tetragonal Co<sub>2</sub>PdSi<sub>2</sub> [No. 127] was studied in GAM, where its conventional cell volume equals 113.5 Å³ and its number of atoms in the cell equals 10.
Within r²SCAN+rVV10, tetragonal SrAu<sub>2</sub>Bi<sub>2</sub> [No. 139] is found to have a conventional cell volume (10 atoms) of 276.1 Å³.
Within r2SCAN, tetragonal Co<sub>5</sub>Pd<sub>10</sub>B [No. 79] is found to have a conventional cell volume of 433.9 Å³ and a number of formula units Z of 2.
Within r²SCAN+D3(BJ), tetragonal Sn<sub>2</sub>ZnO<sub>3</sub> [No. 129] is found to have a conventional cell volume of 201.3 Å³ and a number of formula units Z of 2.
Within PBEsol, rhombohedral LaRhF<sub>6</sub> [No. 148] (remark: doubtful) is found to have a conventional cell volume (hexagonal axes, 24 atoms) of 387.5 Å³.
Within r²SCAN+rVV10, Ca2PH [R-3m] is found to have a conventional cell volume (hexagonal axes, 12 atoms) of 259.8 Å³.
Within PBEsol, Ge7Sn [P3m1] is found to have a conventional cell volume of 194.0 Å³, a number of atoms in the cell of 8 and a volume per atom of 24.26 Å³.
trigonal La<sub>2</sub>GeBr<sub>2</sub> [No. 164] was studied in HSE06+D3(BJ), where its conventional cell volume equals 158.3 Å³ and its number of formula units Z equals 1.
CdBeTe2 [Pna21] was studied in HSE06, where its conventional cell volume equals 448.3 Å³ and its number of atoms in the cell equals 16.
Within r2SCAN, triclinic Zr<sub>3</sub>SnO<sub>8</sub> [No. 2] is found to have a conventional cell volume (Z = 2) of 284.4 Å³.
Within vdW-DF-cx, Fe3Zn [Fm-3m] is found to have a conventional cell volume (Z = 4) of 186.2 Å³.
Within r2SCAN, Zr2TaNbN4 [P-6m2] is found to have a conventional cell volume (8 atoms) of 90.11 Å³.
monoclinic La<sub>2</sub>PtSi<sub>2</sub> [No. 12] was studied in SevenNet-0 (machine-learned potential), where its conventional cell volume (Z = 4) equals 476.0 Å³.
β-SrBr<sub>2</sub> [No. 225] was studied in PBE, where its conventional cell volume equals 413.5 Å³ and its number of atoms in the cell equals 12.
Within r²SCAN+rVV10, LaPS4 [Pnna] is found to have a conventional cell volume (Z = 4) of 550.3 Å³.
Within r2SCAN, rhombohedral In<sub>6</sub>GaP<sub>2</sub>Sb<sub>5</sub> [No. 160] is found to have a conventional cell volume (hexagonal axes) of 1328 Å³ and a number of formula units Z of 3.
monoclinic CsPuCl<sub>6</sub> [No. 12] was studied in r²SCAN+rVV10, where its conventional cell volume (Z = 2) equals 535.2 Å³.
monoclinic Bi<sub>2</sub>O<sub>3</sub> was studied in PBE, where its conventional cell volume equals 346.6 Å³ and its number of formula units Z equals 4.
Within r2SCAN, monoclinic NaHfI<sub>5</sub> [No. 12] is found to have a conventional cell volume of 1182 Å³ and a number of atoms in the cell of 28.
orthorhombic ZnHg<sub>4</sub>SeTe<sub>4</sub> [No. 44] was studied in r2SCAN, where its conventional cell volume equals 657.7 Å³ and its number of formula units Z equals 2.
Within PBEsol, trigonal PdNiGe [No. 156] (remark: doubtful: it relaxed to a cell whose proportions differ from the given one's by over 8%) is found to have a conventional cell volume (Z = 2) of 79.71 Å³.
Within EAM (force field), face-centered cubic Mg is found to have a conventional cell volume of 92.54 Å³ and a number of atoms in the cell of 4.
K3Lu3Se2S4 [C2/m] was studied in r²SCAN+D3(BJ), where its conventional cell volume (24 atoms) equals 613.6 Å³ and its volume per atom equals 25.56 Å³.
tetragonal Cs<sub>2</sub>PtF<sub>4</sub>Cl<sub>2</sub> [No. 139] was studied in r²SCAN+SOC, where its conventional cell volume equals 414.1 Å³, its number of atoms in the cell equals 18 and its volume per atom equals 23.01 Å³.
orthorhombic Sr<sub>2</sub>Ge was studied in PBEsol, where its conventional cell volume (Z = 4) equals 390.5 Å³ and its volume per atom equals 32.54 Å³.
rhombohedral Mn<sub>2</sub>FeTaO<sub>6</sub> [No. 146] was studied in r²SCAN+U, where its conventional cell volume (hexagonal axes, 30 atoms) equals 334.8 Å³.
Within r²SCAN+D3(BJ)-ATM+SOC, tetragonal SbSO [No. 139] is found to have a conventional cell volume of 207.0 Å³ and a number of atoms in the cell of 12.
Within vdW-DF-cx, monoclinic Pb<sub>2</sub>VO<sub>2</sub>(SeO<sub>3</sub>)<sub>2</sub>Cl [No. 4] is found to have a conventional cell volume of 434.6 Å³ and a number of formula units Z of 2.
Pb4S2SeTe [Pmmm] was studied in LDA, where its conventional cell volume (8 atoms) equals 217.3 Å³.
Within CHGNet 0.3.0 (machine-learned potential), AlGaN2 [P4/mmm] is found to have a conventional cell volume (4 atoms) of 36.69 Å³.
orthorhombic Ti<sub>2</sub>Co<sub>2</sub>Ag [No. 71] was studied in r²SCAN+rVV10, where its conventional cell volume equals 142.4 Å³, its number of atoms in the cell equals 10 and its volume per atom equals 14.24 Å³.
Within LDA, monoclinic MgSn<sub>2</sub> [No. 12] is found to have a conventional cell volume of 145.8 Å³ and a number of atoms in the cell of 6.